Cs2ThI6 (Fm-3m)
functional: MACE-MPA-0 (machine-learned potential)
unit cell volume (36 atoms): 1855 Å³

Li2AsTaO6 (R3)
functional: GGA-PBE
unit cell volume (hexagonal axes): 323.4 Å³
number of atoms in the cell: 30